According to r2SCAN with HSE06 band edges, substitutional Fe on the Mg site in tetragonal MgBeS2 [I-42d, No. 122] (remark: further charges may be stable) has an ε(0/+) − Ev of 1.39 eV, an Ec − ε(0/+) of 2.79 eV, an ε(-/0) − Ev of 3.52 eV and an Ec − ε(-/0) of 0.66 eV.

At the r2SCAN+U level, monoclinic KMnCmWO6 [P2_1, No. 4] shows an electron effective mass along [010] of 0.95 m₀ and an electron effective mass along a of 1.3 m₀.